Calculated properties

PBEsol run on PrRuSi2 (P21/m) finished: volume of the unit cell (8 atoms) = 142.8 Å³
r2SCAN run on C1 Ge3 (P-4m2) finished: unit cell volume (Z = 1) = 67.80 Å³, volume per atom = 16.95 Å³
vdW-DF-cx run on Zn3As2 (P42/nmc) finished: unit-cell volume = 805.6 Å³, number of atoms in the cell = 40
r2SCAN run on Hf1 P1 S1 (Immm) finished: unit cell volume = 212.0 Å³, number of formula units Z = 4
r2SCAN+U run on O8 Ru3 Sr2 (C2/m) finished: volume of the conventional unit cell (Z = 2) = 361.4 Å³
Stillinger-Weber (force field) run on Cd6 Se1 Te5 (P3m1) finished: unit cell volume (12 atoms) = 394.5 Å³
r2SCAN+rVV10+SOC run on Mg2 Pb1 S2 Se2 Sn1 (Cm) finished: unit cell volume (16 atoms) = 365.1 Å³
r2SCAN+rVV10 run on Cl2 Mo1 O1 (Immm) finished: cell volume V = 155.0 Å³, number of formula units Z = 2
HSE06+D3(BJ) run on Br4 Cl1 I1 Ti2 (Pm) finished: unit cell volume = 220.5 Å³, number of formula units Z = 1
r2SCAN run on NaLiSi3O7 (Pca21) finished: volume of the unit cell (48 atoms) = 609.1 Å³
r2SCAN+U run on Cl4 Gd3 O4 U1 (Pmm2) finished: cell volume (Z = 1) = 214.6 Å³, volume per atom = 17.88 Å³
HSE06 run on Hf1 S2 (Pca2_1) finished: volume of the unit cell (Z = 4) = 233.8 Å³
r2SCAN+U run on Cr1 Li2 O3 (C2/c) finished: unit cell volume = 237.4 Å³, number of formula units Z = 4, volume per atom = 9.890 Å³
rVV10 run on Hf1 S1 Se1 (P2_1/m) finished: unit cell volume (6 atoms) = 146.5 Å³
r2SCAN run on Mg5 Pt3 (P6_3/mcm) finished: unit cell volume = 281.4 Å³, number of formula units Z = 2, volume per atom = 17.59 Å³
r2SCAN run on Ta2 Zn1 Zr1 (P4mm) finished: unit cell volume = 1456 Å³, number of atoms in the cell = 80
PBE run on As2 Ca5 Sb1 (I4/mcm) finished: unit cell volume (32 atoms) = 908.2 Å³
vdW-DF3-opt2 run on Nb1 Se2 Ta2 (I4/mmm) finished: volume of the unit cell (10 atoms) = 193.5 Å³
PBEsol run on Co1 Si3 Zr3 (C2/m) finished: conventional cell volume = 450.0 Å³, number of atoms in the cell = 28
vdW-DF2 run on Hf2 S8 Ta1 Zr1 (P3m1) finished: volume of the conventional unit cell = 286.1 Å³, number of atoms in the cell = 12
MEAM (force field) run on Co6 Cu1 (R-3m) finished: unit cell volume (hexagonal axes) = 235.2 Å³, number of formula units Z = 3
PBEsol run on TaNbC (P3m1) finished: volume of the conventional unit cell (Z = 1) = 41.12 Å³, volume per atom = 13.71 Å³
r2SCAN run on Fe2IrP (I-4) finished: cell volume (Z = 8) = 401.9 Å³
PET-OMAD-S (machine-learned potential) run on As2 Nb1 Ta1 (Imm2) finished: volume of the unit cell = 137.1 Å³, number of formula units Z = 2, volume per atom = 17.14 Å³